ZrScLa2As4 (space group P2/m, no. 10) was studied in DFT-r2SCAN, where its optical absorption per unit volume of a small spherical particle in water between 400 and 700 nm equals 12 μm²/μm³ and its optical absorption per unit volume of a small spherical particle in water between 700 and 1350 nm equals 4.6 μm²/μm³. Within DFT-r2SCAN, GaAu6Ca2 (space group P-3m1, no. 164) is found to have an optical absorption per unit volume of a small spherical particle in water between 400 and 700 nm of 25 μm²/μm³ and an optical absorption per unit volume of a small spherical particle in water between 700 and 1350 nm of 3.4 μm²/μm³.